Formula & Space group & Functional & Remark & Structural energy difference relative to the P21/m form [meV atom⁻¹] \\
\hline
monoclinic As2Ca & C2/m & rSCAN & doubtful: it includes the strain energy of another functional's geometry & 108.5 \\